Simulation summary

According to r2SCAN, tetragonal Au2O4Zn (I41/amd) (300 K) has a phononic part of the thermal conductivity for heat flow along the crystallographic a axis of 13 W/m·K, a b-direction phonon thermal conductivity k_ph of 13 W/m·K and a lattice thermal conductivity along [001] of 1.8 W/m·K.